DFT results

CaCd<sub>2</sub>As<sub>2</sub> (P-3m1, no. 164) (on the lattice of CaZn2As2) was studied in r²SCAN, where its hole mass (harmonic mean over directions) equals 0.172 m_e. Within r²SCAN, MgSn2F6 (P21/c) is found to have a shear modulus of 7 GPa and a Young's modulus of 17.6 GPa. Li3NiGa2 (Imm2) was studied in r²SCAN, where its computed band gap equals 0.00 eV. Within PBE+D3(BJ), TaW<sub>3</sub>S<sub>6</sub>Te<sub>2</sub> (P-6m2, no. 187) (+3% biaxial strain in the (0001) plane, other dimensions held) is found to have a mean distance to the nearest neighbour of 2.526 Å, a shortest distance from S to its first shell of neighbours of 2.457 Å and a longest distance from S to its first shell of neighbours of 2.483 Å. Within r²SCAN+D4, a sheet of Sb<sub>2</sub>Se<sub>2</sub>Te (R-3m, no. 166) (3 layers) is found to have a cleavage energy of 0.27 J/m2. Within r²SCAN+rVV10, TiIn<sub>12</sub>N<sub>2</sub> (P-3m1, no. 164) is found to have a formation energy of -0.19 eV/atom. Within HSE06, BaAu<sub>2</sub>F<sub>4</sub> (P4/mmm, no. 123) is found to have a computed band gap of 2.24 eV. Na<sub>2</sub>SiO<sub>3</sub> (Cmc2<sub>1</sub>, no. 36) was studied in HSE06, where its net magnetic moment equals 0.00 μB/atom.